[r2SCAN meta-GGA] BaZrV2O8 [C2/m]: magnitude of the Zr quadrupole coupling constant = 20.7 MHz, max. NQR freq. (Zr) = 5.71 MHz, V-site V_zz = 1.60 ×10²¹ V/m², (V_xx − V_yy)/V_zz at the V site = 0.95, magnitude of the V quadrupole coupling constant = 2.01 MHz, max. NQR freq. (V) = 0.388 MHz